Computed values

compound	space group	theory	result
ThPd2Ge2	I4/mmm	PBEsol + spin-orbit coupling	electrical resistivity at 300 K 23 μΩ cm
monoclinic AgIn	P2₁/m	r2SCAN	K_0 65 GPa